Simulation summary

formula  symmetry  functional  result
gadolinium disilicate (Gd₂Si₂O₇)  P4₁2₁2  r2SCAN meta-GGA  phonon contribution to the Helmholtz free energy (T = 50 K) 81 meV/atom; phonon contribution to the Helmholtz free energy (T = 100 K) 80 meV/atom; phonon contribution to the Helmholtz free energy (T = 200 K) 71 meV/atom; phonon contribution to the Helmholtz free energy (T = 298 K) 57 meV/atom; phonon contribution to the Helmholtz free energy (T = 600 K) -22 meV/atom; phonon contribution to the Helmholtz free energy (T = 1000 K) -180 meV/atom
CuLa₃GeS₇  P6₃  r2SCAN meta-GGA  phonon contribution to the Helmholtz free energy (T = 50 K) 36 meV/atom; phonon contribution to the Helmholtz free energy (T = 100 K) 32 meV/atom; phonon contribution to the Helmholtz free energy (T = 200 K) 15 meV/atom; phonon contribution to the Helmholtz free energy (T = 298 K) -13 meV/atom; phonon contribution to the Helmholtz free energy (T = 600 K) -139 meV/atom; phonon contribution to the Helmholtz free energy (T = 1000 K) -366 meV/atom
Ti₆C₂N  P4₂/mnm  r2SCAN meta-GGA  phonon contribution to the Helmholtz free energy (T = 50 K) 67 meV/atom; phonon contribution to the Helmholtz free energy (T = 100 K) 66 meV/atom; phonon contribution to the Helmholtz free energy (T = 200 K) 59 meV/atom; phonon contribution to the Helmholtz free energy (T = 298 K) 44 meV/atom; phonon contribution to the Helmholtz free energy (T = 600 K) -36 meV/atom; phonon contribution to the Helmholtz free energy (T = 1000 K) -199 meV/atom
Te4O9  R-3  r²SCAN+rVV10  phonon contribution to the Helmholtz free energy (T = 50 K) 67 meV/atom; phonon contribution to the Helmholtz free energy (T = 100 K) 65 meV/atom; phonon contribution to the Helmholtz free energy (T = 200 K) 55 meV/atom; phonon contribution to the Helmholtz free energy (T = 298 K) 37 meV/atom; phonon contribution to the Helmholtz free energy (T = 600 K) -52 meV/atom; phonon contribution to the Helmholtz free energy (T = 1000 K) -225 meV/atom
magnesium hydroxide fluoride (Mg(OH)F)  Pnma  r2SCAN meta-GGA  phonon contribution to the Helmholtz free energy (T = 50 K) 128 meV/atom; phonon contribution to the Helmholtz free energy (T = 100 K) 127 meV/atom; phonon contribution to the Helmholtz free energy (T = 200 K) 122 meV/atom; phonon contribution to the Helmholtz free energy (T = 298 K) 110 meV/atom; phonon contribution to the Helmholtz free energy (T = 600 K) 43 meV/atom; phonon contribution to the Helmholtz free energy (T = 1000 K) -96 meV/atom
erbium dititanate (Er₂Ti₂O₇)  Fd-3m  r2SCAN meta-GGA  phonon contribution to the Helmholtz free energy (T = 50 K) 63 meV/atom; phonon contribution to the Helmholtz free energy (T = 100 K) 60 meV/atom; phonon contribution to the Helmholtz free energy (T = 200 K) 49 meV/atom; phonon contribution to the Helmholtz free energy (T = 298 K) 30 meV/atom; phonon contribution to the Helmholtz free energy (T = 600 K) -65 meV/atom; phonon contribution to the Helmholtz free energy (T = 1000 K) -247 meV/atom
SrAl2H2  P-3m1  r2SCAN meta-GGA  phonon contribution to the Helmholtz free energy (T = 50 K) 91 meV/atom; phonon contribution to the Helmholtz free energy (T = 100 K) 89 meV/atom; phonon contribution to the Helmholtz free energy (T = 200 K) 79 meV/atom; phonon contribution to the Helmholtz free energy (T = 298 K) 61 meV/atom; phonon contribution to the Helmholtz free energy (T = 600 K) -24 meV/atom; phonon contribution to the Helmholtz free energy (T = 1000 K) -188 meV/atom
Ag₃P₂O₇  Imma  r2SCAN meta-GGA  phonon contribution to the Helmholtz free energy (T = 50 K) 76 meV/atom; phonon contribution to the Helmholtz free energy (T = 100 K) 72 meV/atom; phonon contribution to the Helmholtz free energy (T = 200 K) 58 meV/atom; phonon contribution to the Helmholtz free energy (T = 298 K) 37 meV/atom; phonon contribution to the Helmholtz free energy (T = 600 K) -63 meV/atom; phonon contribution to the Helmholtz free energy (T = 1000 K) -247 meV/atom
CaBa₂SeO₆  Fm-3m  r2SCAN meta-GGA  phonon contribution to the Helmholtz free energy (T = 50 K) 61 meV/atom; phonon contribution to the Helmholtz free energy (T = 100 K) 59 meV/atom; phonon contribution to the Helmholtz free energy (T = 200 K) 48 meV/atom; phonon contribution to the Helmholtz free energy (T = 298 K) 30 meV/atom; phonon contribution to the Helmholtz free energy (T = 600 K) -64 meV/atom; phonon contribution to the Helmholtz free energy (T = 1000 K) -245 meV/atom
AlNi₄Zr₅  P4/m  r2SCAN meta-GGA  phonon contribution to the Helmholtz free energy (T = 50 K) 30 meV/atom; phonon contribution to the Helmholtz free energy (T = 100 K) 26 meV/atom; phonon contribution to the Helmholtz free energy (T = 200 K) 7 meV/atom; phonon contribution to the Helmholtz free energy (T = 298 K) -23 meV/atom; phonon contribution to the Helmholtz free energy (T = 600 K) -158 meV/atom; phonon contribution to the Helmholtz free energy (T = 1000 K) -397 meV/atom
CdTl₂GeTe₄  I-42m  r²SCAN+rVV10  phonon contribution to the Helmholtz free energy (T = 50 K) 13 meV/atom; phonon contribution to the Helmholtz free energy (T = 200 K) -35 meV/atom; phonon contribution to the Helmholtz free energy (T = 298 K) -83 meV/atom; phonon contribution to the Helmholtz free energy (T = 600 K) -277 meV/atom; phonon contribution to the Helmholtz free energy (T = 1000 K) -595 meV/atom
TlClO4  Pnma  r2SCAN meta-GGA  phonon contribution to the Helmholtz free energy (T = 50 K) 77 meV/atom; phonon contribution to the Helmholtz free energy (T = 100 K) 71 meV/atom; phonon contribution to the Helmholtz free energy (T = 200 K) 50 meV/atom; phonon contribution to the Helmholtz free energy (T = 298 K) 22 meV/atom; phonon contribution to the Helmholtz free energy (T = 600 K) -95 meV/atom; phonon contribution to the Helmholtz free energy (T = 1000 K) -304 meV/atom
Li₄NCl  R-3m  r2SCAN meta-GGA  phonon contribution to the Helmholtz free energy (T = 50 K) 64 meV/atom; phonon contribution to the Helmholtz free energy (T = 100 K) 63 meV/atom; phonon contribution to the Helmholtz free energy (T = 200 K) 55 meV/atom; phonon contribution to the Helmholtz free energy (T = 298 K) 39 meV/atom; phonon contribution to the Helmholtz free energy (T = 600 K) -46 meV/atom; phonon contribution to the Helmholtz free energy (T = 1000 K) -214 meV/atom
Ni₂MgF₆  P-31m  r²SCAN+U  phonon contribution to the Helmholtz free energy (T = 50 K) 56 meV/atom; phonon contribution to the Helmholtz free energy (T = 100 K) 55 meV/atom; phonon contribution to the Helmholtz free energy (T = 200 K) 46 meV/atom; phonon contribution to the Helmholtz free energy (T = 298 K) 29 meV/atom; phonon contribution to the Helmholtz free energy (T = 600 K) -61 meV/atom; phonon contribution to the Helmholtz free energy (T = 1000 K) -238 meV/atom
iridium diphosphide (IrP₂)  P2₁/c  r2SCAN meta-GGA  phonon contribution to the Helmholtz free energy (T = 50 K) 57 meV/atom; phonon contribution to the Helmholtz free energy (T = 100 K) 56 meV/atom; phonon contribution to the Helmholtz free energy (T = 200 K) 47 meV/atom; phonon contribution to the Helmholtz free energy (T = 298 K) 30 meV/atom; phonon contribution to the Helmholtz free energy (T = 600 K) -60 meV/atom; phonon contribution to the Helmholtz free energy (T = 1000 K) -236 meV/atom
Na2ZnSiO4  Pna21  r2SCAN meta-GGA  phonon contribution to the Helmholtz free energy (T = 50 K) 71 meV/atom; phonon contribution to the Helmholtz free energy (T = 100 K) 69 meV/atom; phonon contribution to the Helmholtz free energy (T = 200 K) 59 meV/atom; phonon contribution to the Helmholtz free energy (T = 298 K) 42 meV/atom; phonon contribution to the Helmholtz free energy (T = 600 K) -47 meV/atom; phonon contribution to the Helmholtz free energy (T = 1000 K) -218 meV/atom
ScRbO₂  P6₃/mmc  r2SCAN meta-GGA  phonon contribution to the Helmholtz free energy (T = 50 K) 53 meV/atom; phonon contribution to the Helmholtz free energy (T = 100 K) 51 meV/atom; phonon contribution to the Helmholtz free energy (T = 200 K) 40 meV/atom; phonon contribution to the Helmholtz free energy (T = 298 K) 20 meV/atom; phonon contribution to the Helmholtz free energy (T = 600 K) -79 meV/atom; phonon contribution to the Helmholtz free energy (T = 1000 K) -267 meV/atom
BiSc₄S₂  Cmcm  r2SCAN meta-GGA  phonon contribution to the Helmholtz free energy (T = 50 K) 37 meV/atom; phonon contribution to the Helmholtz free energy (T = 100 K) 34 meV/atom; phonon contribution to the Helmholtz free energy (T = 200 K) 18 meV/atom; phonon contribution to the Helmholtz free energy (T = 298 K) -9 meV/atom; phonon contribution to the Helmholtz free energy (T = 600 K) -132 meV/atom; phonon contribution to the Helmholtz free energy (T = 1000 K) -354 meV/atom
LaFeGe3  I4mm  r2SCAN meta-GGA  phonon contribution to the Helmholtz free energy (T = 50 K) 28 meV/atom; phonon contribution to the Helmholtz free energy (T = 100 K) 24 meV/atom; phonon contribution to the Helmholtz free energy (T = 200 K) 3 meV/atom; phonon contribution to the Helmholtz free energy (T = 298 K) -29 meV/atom; phonon contribution to the Helmholtz free energy (T = 600 K) -169 meV/atom; phonon contribution to the Helmholtz free energy (T = 1000 K) -415 meV/atom
ordered ZnGe₀.₅Si₀.₅P₂  I-4  r2SCAN meta-GGA  phonon contribution to the Helmholtz free energy (T = 50 K) 49 meV/atom; phonon contribution to the Helmholtz free energy (T = 100 K) 47 meV/atom; phonon contribution to the Helmholtz free energy (T = 200 K) 35 meV/atom; phonon contribution to the Helmholtz free energy (T = 298 K) 14 meV/atom; phonon contribution to the Helmholtz free energy (T = 600 K) -90 meV/atom; phonon contribution to the Helmholtz free energy (T = 1000 K) -285 meV/atom
CsPt2Se3  R-3m  r²SCAN+rVV10  phonon contribution to the Helmholtz free energy (T = 50 K) 25 meV/atom; phonon contribution to the Helmholtz free energy (T = 100 K) 18 meV/atom; phonon contribution to the Helmholtz free energy (T = 200 K) -7 meV/atom; phonon contribution to the Helmholtz free energy (T = 298 K) -43 meV/atom; phonon contribution to the Helmholtz free energy (T = 600 K) -198 meV/atom; phonon contribution to the Helmholtz free energy (T = 1000 K) -464 meV/atom
Al₄CdP₄Se  R3m  r2SCAN meta-GGA  phonon contribution to the Helmholtz free energy (T = 50 K) 49 meV/atom; phonon contribution to the Helmholtz free energy (T = 100 K) 47 meV/atom; phonon contribution to the Helmholtz free energy (T = 200 K) 34 meV/atom; phonon contribution to the Helmholtz free energy (T = 298 K) 12 meV/atom; phonon contribution to the Helmholtz free energy (T = 600 K) -93 meV/atom; phonon contribution to the Helmholtz free energy (T = 1000 K) -291 meV/atom
PuLiCs₂I₆  C2/m  r²SCAN+rVV10  phonon contribution to the Helmholtz free energy (T = 50 K) 10 meV/atom; phonon contribution to the Helmholtz free energy (T = 100 K) -2 meV/atom; phonon contribution to the Helmholtz free energy (T = 200 K) -43 meV/atom; phonon contribution to the Helmholtz free energy (T = 298 K) -96 meV/atom; phonon contribution to the Helmholtz free energy (T = 600 K) -303 meV/atom; phonon contribution to the Helmholtz free energy (T = 1000 K) -637 meV/atom
Sr₅OSe₄  I4  r²SCAN+rVV10  phonon contribution to the Helmholtz free energy (T = 50 K) 24 meV/atom; phonon contribution to the Helmholtz free energy (T = 100 K) 19 meV/atom; phonon contribution to the Helmholtz free energy (T = 200 K) -5 meV/atom; phonon contribution to the Helmholtz free energy (T = 298 K) -40 meV/atom; phonon contribution to the Helmholtz free energy (T = 600 K) -192 meV/atom; phonon contribution to the Helmholtz free energy (T = 1000 K) -452 meV/atom